First-principles data

Q: What does r²SCAN+rVV10 give for Cu2 S3 Si1 [Cmc21]?
A: The unit cell volume (24 atoms) is 414.0 Å³.

Q: What does PET-OMat-S (machine-learned potential) give for Al1 In1 Zn3 [P63mc]?
A: The unit cell volume is 181.8 Å³, the number of atoms in the cell is 10 and the volume per atom is 18.18 Å³.

Task: estimate the PET-MAD-S 1.6 (machine-learned potential) result for Bi1 Ge1 Na1 Te3 [Cm].
Answer: unit cell volume 373.1 Å³ and number of formula units Z 2

Q: What does r²SCAN give for Cd2 Cs1 K1 Po2 S1 [Cm]?
A: The unit cell volume is 525.5 Å³ and the number of atoms in the cell is 14.

Task: estimate the PBEsol result for Ba1 Cd1 Sn1 [Cmcm].
Answer: unit cell volume (Z = 4) 392.6 Å³

Task: estimate the HSE06+D3(BJ) result for Mo1 Nb2 S4 Se4 W1 [Pmm2].
Answer: unit cell volume (12 atoms) 222.3 Å³ and volume per atom 18.52 Å³

Q: What does r²SCAN give for As2 Ge1 Zn1 [P-4m2]?
A: The unit cell volume is 90.10 Å³, the number of atoms in the cell is 4 and the volume per atom is 22.53 Å³.

Task: estimate the r²SCAN+rVV10 result for B2 C2 Mg1 [Pnnm].
Answer: unit cell volume 91.00 Å³ and number of atoms in the cell 10

Task: estimate the PET-OMAD-S (machine-learned potential) result for Ge1 O8 Si2 Sn1 [Pm].
Answer: unit cell volume 111.2 Å³ and number of formula units Z 1

Q: What does PBEsol give for As4 C2 Nb3 Ta3 [P-3m1]?
A: The unit cell volume (12 atoms) is 181.1 Å³.

Task: estimate the LDA result for ScSbSe3 [R3m].
Answer: unit cell volume (hexagonal axes, Z = 3) 360.6 Å³ and volume per atom 24.04 Å³

Q: What does r²SCAN+rVV10 give for Cl3 I3 S1 Tl8 [R-3m]?
A: The unit cell volume (hexagonal axes, Z = 3) is 1729 Å³.

Task: estimate the PBE result for P2 Pb1 Zn2 [P-4m2].
Answer: unit cell volume (5 atoms) 100.6 Å³

Task: estimate the r²SCAN result for Pd1 S2 V1 [R-3m].
Answer: unit cell volume (hexagonal axes, 12 atoms) 197.3 Å³

Task: estimate the r²SCAN result for Ag2NbSbO6 [R3].
Answer: unit cell volume (hexagonal axes, 30 atoms) 410.4 Å³

Task: estimate the HSE03 result for Fr1 Rb3 Se2 [P-4m2].
Answer: unit cell volume 278.0 Å³ and number of atoms in the cell 6

Q: What does HSE06 give for LuGeS [P4/nmm]?
A: The unit cell volume is 119.0 Å³ and the number of formula units Z is 2.

Q: What does PBEsol give for Al2 S1 Se1 Te1 [Cc]?
A: The unit cell volume (20 atoms) is 558.0 Å³.

Q: What does r²SCAN+rVV10 give for BaMnO3 [P63mc]?
A: The unit cell volume is 133.5 Å³ and the number of formula units Z is 2.

Q: What does r²SCAN+U give for Ge1 O3 Ti2 [C2/m]?
A: The unit cell volume (96 atoms) is 1269 Å³ and the volume per atom is 13.22 Å³.

Q: What does optPBE-vdW give for Li1 Rh1 Sn1 Ti1 [F-43m]?
A: The unit cell volume (Z = 4) is 251.5 Å³.

Q: What does PBEsol give for half-Heusler ErNiSb?
A: The unit cell volume is 244.3 Å³ and the number of formula units Z is 4.

Task: estimate the PBEsol result for As5 Ga3 In4 Sb2 [R3m].
Answer: unit cell volume (hexagonal axes) 1155 Å³, number of atoms in the cell 42 and volume per atom 27.51 Å³

Task: estimate the HSE06+D3(BJ) result for Nb2 S8 Ta1 W1 [P3m1].
Answer: unit cell volume (12 atoms) 214.5 Å³

Q: What does r²SCAN give for Na1 Se2 Tb1 [R-3m]?
A: The unit cell volume (hexagonal axes) is 307.9 Å³ and the number of formula units Z is 3.

Q: What does PET-OMAD-S+D3(BJ) (machine-learned potential) give for Cd2 Mg2 Se1 Te3 [C2]?
A: The unit cell volume is 492.8 Å³ and the number of formula units Z is 2.

Q: What does PBEsol give for Ge4 Si1 [C2/m]?
A: The unit cell volume is 443.5 Å³ and the number of formula units Z is 4.

Task: estimate the r²SCAN+rVV10 result for Cl6 Cs1 Nb1 [R-3m].
Answer: unit cell volume (hexagonal axes) 702.2 Å³ and number of formula units Z 3

Q: What does r²SCAN+rVV10 give for Cd1 Cs1 Te3 Y1 [Cmcm]?
A: The unit cell volume is 886.8 Å³ and the number of atoms in the cell is 24.

Task: estimate the r²SCAN+U result for Ag1 Ni1 O4 [P-1].
Answer: unit cell volume 128.9 Å³ and number of formula units Z 2

Q: What does PBE give for ordered MnAs0.25P0.75 [P-6m2]?
A: The unit cell volume is 109.6 Å³ and the number of atoms in the cell is 8.

Q: What does r²SCAN give for Hf1 K2 S3 Se1 Zn1 [Cm]?
A: The unit cell volume is 383.4 Å³ and the number of atoms in the cell is 16.